DFT results

With PBEsol, we obtain for the Fe-Co-Ni compound FeCo2Ni (I-4m2) (biaxially strained by +0.8% in the (001) plane) a perpendicular strain ε_⊥ along the (001) normal of -0.989 %.
With HSE06, we obtain for defect chalcopyrite Ga2MnS4 (biaxially strained by -1.5% in the (001) plane) a perpendicular strain ε_⊥ along the (001) normal of 1.634 %.